| crystal | symmetry | method | result |
|---|---|---|---|
| Cu2Ca3Br8 | C2/m | r2SCAN+rVV10 | V/N 29.0 Å^3/atom |
| Ra2NiCoS4 | P4mm | r²SCAN | Fermi-level density of states g(E_F) in the presence of SOC 0.29 per eV per atom |
| Ti6Co3Li3O16 | P21 | r²SCAN | largest local moment 2.37 μ_B; net magnetization 0.00 T; FM stabilisation energy against the most favourable competing order -2 meV per magnetic atom |
| Sn2Y2La2O | I4/mmm | SevenNet-l3i5 (machine-learned potential) | V/N 27.0 Å^3/atom |